DFT results

MoPAs (No. 36) by r2SCAN meta-GGA => unit cell volume 190.0 Å³, number of formula units Z 4
KCdCl2Br (P4/mmm) by DFT (PBEsol) => unit cell volume (5 atoms) 144.4 Å³, volume per atom 28.89 Å³